Computed values

MgCuP (Pnma), magnesium monovacancy, growth conditions most conducive to defect formation / r2SCAN with HSE06 band edges / ΔH_f (E_F = E_VBM + E_g/2) 0.44 eV